* C7H15BrN2O (space group P21): r2SCAN+rVV10 effective mass of electrons at an angle of 11° to the normal of the (100) plane 2.3 mₑ, electron effective mass me* at 11° from c 3.0 mₑ, electron effective mass along b 4.3 mₑ
* rock-salt YP (space group Fm-3m): HSE06 + SOC thermoelectric power of the undoped crystal at 300 K -9 μV K⁻¹, thermoelectric power of the undoped crystal at 600 K -16 μV K⁻¹, thermoelectric power of the undoped crystal at 900 K -21 μV K⁻¹